compound, space group, functional, remark, result
Ni2NbO5, P-1, r²SCAN+U, -, unit-cell volume 180.3 Å³; number of formula units Z 2; volume per atom 11.27 Å³
monoclinic HfO2, -, optB88-vdW, -, cell volume 136.5 Å³; number of formula units Z 4
TbFe4Ge2, P42/mnm, r²SCAN, -, unit cell volume (14 atoms) 212.8 Å³; volume per atom 15.20 Å³
C15 Ir2Nd, -, MACE-MPA-0 (machine-learned potential), -, volume of the conventional unit cell 456.4 Å³; number of formula units Z 8
monoclinic Zr4Te3Se, "C2, monoclinic", PBEsol, -, unit cell volume 359.5 Å³; number of formula units Z 2
tetragonal HfTi2PbO6, "P4/mmm, tetragonal", SevenNet-0 (machine-learned potential), -, volume of the unit cell (Z = 1) 118.8 Å³
GaSb, -, r²SCAN, -, unit cell volume 230.8 Å³; number of atoms in the cell 8
trigonal ZnBaOTe, "P3m1, trigonal", r²SCAN+rVV10, -, cell volume (Z = 1) 100.8 Å³; volume per atom 25.19 Å³
tetragonal TaBiBa2O6, "P4/mmm, tetragonal", PBEsol, -, unit cell volume (10 atoms) 156.2 Å³
rhombohedral ScSbY2O6, "R3, rhombohedral", PBEsol, -, "cell volume (hexagonal axes, 60 atoms) 811.0 Å³"
cubic NaSrCmWO6, "F-43m, cubic", r²SCAN, -, unit cell volume (40 atoms) 514.8 Å³
triclinic ReLi6O6, "P-1, triclinic", r²SCAN, -, unit cell volume (Z = 1) 121.4 Å³
monoclinic Sn2MgCaP4O16, "C2/m, monoclinic", MACE-MPA-0 (machine-learned potential), -, unit cell volume 610.8 Å³; number of atoms in the cell 48
KTl2Bi3S6, C2/m, PBEsol, doubtful: it relaxed to a cell whose proportions differ from the given one's by over 8%, volume of the conventional unit cell (Z = 2) 631.1 Å³
Cs2ScInI6, Fm-3m, r²SCAN+rVV10, -, unit cell volume 1818 Å³; number of formula units Z 4; volume per atom 45.46 Å³
Sb3As5Te6, Pm, PBEsol, doubtful: it relaxed to a cell whose proportions differ from the given one's by over 8%, conventional cell volume (14 atoms) 380.3 Å³
orthorhombic Ni4TiSi, "Pmn21, orthorhombic", r²SCAN, -, unit cell volume 134.8 Å³; number of formula units Z 2
rhombohedral ordered CdS0.2Se0.4Te0.4, "R3m, rhombohedral", PBEsol, -, cell volume (hexagonal axes) 706.7 Å³; number of atoms in the cell 30
monoclinic NiLu2O4, "P21, monoclinic", r²SCAN+U, -, unit cell volume (Z = 4) 327.0 Å³
tetragonal Au6PtAg, "I4/mmm, tetragonal", MACE-MPA-0 (machine-learned potential), -, unit cell volume 282.9 Å³; number of atoms in the cell 16; volume per atom 17.68 Å³
KWSe2, P-1, r²SCAN, -, conventional cell volume 358.1 Å³; number of atoms in the cell 16
orthorhombic PaLaO4, "Pbcm, orthorhombic", r²SCAN, -, volume of the unit cell 365.5 Å³; number of formula units Z 4
ScTaGe2Te2, P4mm, PET-OMat-S (machine-learned potential), -, unit cell volume (Z = 1) 126.5 Å³
orthorhombic Nb3KO8, "Cmcm, orthorhombic", r²SCANh, -, unit-cell volume 721.9 Å³; number of atoms in the cell 48
WCo8, I4/mmm, r²SCAN, doubtful, volume of the conventional unit cell (18 atoms) 203.3 Å³
orthorhombic Na2KCl3, "Immm, orthorhombic", LDA, -, cell volume V (Z = 2) 277.0 Å³
orthorhombic NaHClF, "Pmn21, orthorhombic", r²SCAN, -, conventional cell volume 127.5 Å³; number of formula units Z 2
Ga4Al2PSb5, P3m1, HSE06, -, cell volume (12 atoms) 331.4 Å³
CsRb2MnO4, I-42m, MACE-MPA-0 (machine-learned potential), -, conventional cell volume (16 atoms) 353.7 Å³; volume per atom 22.11 Å³
orthorhombic Cu2AgPt, "Pmm2, orthorhombic", PBEsol, -, cell volume V 55.44 Å³; number of formula units Z 1
tetragonal LiSbO2, "P4/nmm, tetragonal", HSE06, -, unit cell volume 108.2 Å³; number of atoms in the cell 8
tetragonal Al2ScLuO6, "I-42m, tetragonal", SevenNet-l3i5+D3(BJ) (machine-learned potential), -, unit-cell volume (20 atoms) 191.1 Å³